Calculated properties

* V2PtC (R3m): r2SCAN unit cell volume (hexagonal axes) 140.4 Å³, number of formula units Z 3
* chalcopyrite LiAlTe2: PET-OMAD-S (machine-learned potential) conventional cell volume (Z = 4) 470.9 Å³
* cubic NdNi4Ag (F-43m): MACE-MPA-0 (machine-learned potential) unit cell volume (24 atoms) 356.9 Å³
* tetragonal LuVSe4 (I41/a): LDA unit-cell volume 545.6 Å³, number of atoms in the cell 24
* tetragonal TiO2 (P42/nmc): PBEsol unit cell volume (6 atoms) 58.05 Å³
* VNb2TaO8 (Cmm2): r2SCAN unit-cell volume (Z = 2) 277.6 Å³, volume per atom 11.57 Å³
* orthorhombic ZrUS2Se2 (Pmn21): r2SCAN cell volume 249.7 Å³, number of atoms in the cell 12
* tetragonal AuGaSeTe (P4/mmm): r2SCAN unit cell volume 89.77 Å³, number of atoms in the cell 4
* hexagonal CaLuS2 (P63/mmc): PET-OMAD-S (machine-learned potential) unit cell volume 163.4 Å³, number of formula units Z 2
* TiCu2 (Cmcm): HSE06 volume of the unit cell (12 atoms) 159.4 Å³
* orthorhombic LaReSi2 (Cmcm): r2SCAN conventional cell volume (16 atoms) 313.0 Å³
* orthorhombic SnO2 (Imm2): HSE06 unit cell volume (Z = 6) 214.6 Å³